Computed values

optB86b-vdW gives Pd replacing Ru (Pd_Ru) in YRuIrSi2 [I-4m2, tetragonal] (20% Pd substitution) a density of states within about 0.4 eV of the Fermi level of 0.366 states/eV per atom.

optB88-vdW predicts that PbSn2ZnTe4 [P4mm, tetragonal] (under an applied pressure of 4 GPa) has a density of states within about 0.2 eV of the Fermi level of 0.198 states/eV per atom.

r²SCAN predicts that VPd14Ga [P4/mmm, tetragonal] has a nearest neighbours (V–Pd) of 2.70 Å, a nearest neighbours (Pd–Ga) of 2.71 Å and a nearest neighbours (Pd–Pd) of 2.71 Å.

SevenNet-0 (machine-learned potential) gives InGa2AsSb2 [P3m1] (-1.2% biaxial strain in the (0001) plane) an energy relative to the unstrained cell of 1.757 meV/atom and a mean in-plane stress, positive in tension of -0.798 GPa.

r2SCAN+rVV10 predicts that CsCuCdS2 [Cmme, orthorhombic] has an energy above hull of 2 meV/atom, a cohesive energy of 3.36 eV/atom and a density of 4.71 g/cm³.

r²SCAN gives ZrVS2Se2 [P-6m2, hexagonal] (remark: doubtful: it includes the strain energy of another functional's geometry) a formation energy of -1.1 eV/atom.

r²SCAN predicts that an ultrathin sheet of NbSnTe4 has a calculated band gap of 0.0 eV.

r²SCAN predicts that La2CoCu3 [Pmm2] has a magnetic moment of 0.0 μB/atom.

r²SCAN predicts that CaMgSc4O8 [R3m, rhombohedral] has an energy above hull of 99 meV/atom, a cohesive energy of 6.59 eV/atom and a density of 3.51 g/cm³.

LDA gives PtIr2Si4 [R-3m, rhombohedral] (under an applied pressure of 3 GPa) a calculated band gap of 0.0 eV.

r2SCAN on a learned potential's paths gives O vacancy migration in hexagonal perovskite Ba5Ta4O15 (ion charge: -2, path: the easiest that leads in all three directions) a migration barrier in all three directions of 2.16 eV.

HSE gives BaOs2O6 [P-31m, trigonal] a calculated band gap of 2.2 eV.